{"compound": "cubic perovskite AlBiO3", "method": "PBEsol+D3(BJ)", "cell volume [Å³]": 52.18, "number of formula units Z": 1}
{"compound": "CdHgSe2", "space_group": "P3m1", "method": "SevenNet-0 (machine-learned potential)", "unit cell volume [Å³]": 121.9, "number of atoms in the cell": 4}
{"compound": "tetragonal Zn5GaAg", "space_group": "P4/mmm", "method": "DFT (PBEsol)", "cell volume (Z = 1) [Å³]": 111.5, "volume per atom [Å³]": 15.93}
{"compound": "tetragonal CuAgTi2", "space_group": "P4mm", "method": "PET-MAD-S 1.6 (machine-learned potential)", "unit-cell volume (Z = 1) [Å³]": 62.35}
{"compound": "trigonal CO2", "space_group": "P3_121", "method": "PET-OMat-S (machine-learned potential)", "volume of the conventional unit cell (Z = 3) [Å³]": 66.81}
{"compound": "tetragonal BaSe2", "space_group": "I4/mcm", "method": "DFT (r2SCAN)", "volume of the conventional unit cell [Å³]": 381.0, "number of atoms in the cell": 12}
{"compound": "tetragonal SnCd3Te4", "space_group": "I-42m", "method": "PET-OMAD-S (machine-learned potential)", "volume of the conventional unit cell [Å³]": 589.2, "number of formula units Z": 2, "volume per atom [Å³]": 36.82}
{"compound": "tetragonal Ta2ZnN4", "space_group": "I-42d", "method": "DFT (r2SCAN)", "unit cell volume [Å³]": 334.0, "number of formula units Z": 4, "volume per atom [Å³]": 11.93}
{"compound": "trigonal GaInAs2", "space_group": "P3m1", "method": "PET-OMat-S+D3(BJ) (machine-learned potential)", "unit cell volume [Å³]": 103.1, "number of formula units Z": 1}
{"compound": "Ca3AlSb3", "space_group": "Pnma", "method": "r2SCAN+rVV10", "cell volume (56 atoms) [Å³]": 1690}
{"compound": "Tl2O3", "space_group": "Ia-3", "method": "RPBE", "unit cell volume (Z = 16) [Å³]": 1289}
{"compound": "hexagonal BP", "space_group": "P6_3/mmc", "method": "rev-vdW-DF2", "unit cell volume (Z = 2) [Å³]": 63.64}
{"compound": "rhombohedral SrHfB2O6", "space_group": "R-3", "method": "DFT (r2SCAN)", "cell volume V (hexagonal axes, 30 atoms) [Å³]": 364.2}
{"compound": "triclinic LiNaB2N2H10", "space_group": "P-1", "method": "DFT (r2SCAN)", "volume of the conventional unit cell [Å³]": 278.7, "number of formula units Z": 2}
{"compound": "rhombohedral Pd3Co3FeMn", "space_group": "R-3m", "method": "DFT (PBEsol)", "conventional cell volume (hexagonal axes) [Å³]": 303.2, "number of formula units Z": 3}
{"compound": "RhSi", "space_group": "P21/c", "method": "DFT (r2SCAN)", "cell volume (Z = 4) [Å³]": 105.6}